Simulation summary

HSE06 hybrid DFT gives the Be–Mg complex (Be_i–Mg_Ga) in hexagonal gallium(III) nitride a spin magnetic moment in the +1 charge state of 0 μ_B.